Computed values

HSE06 run on BaYAgSe3 (Cmcm), +1% biaxial strain in the (001) plane finished: computed minimum direct band gap = 2.427 eV
GW (G₀W₀@r²SCAN) run on rhombohedral Pb3SnHgSe5 (R3m, No. 160) finished: computed minimum direct band gap = 0.605 eV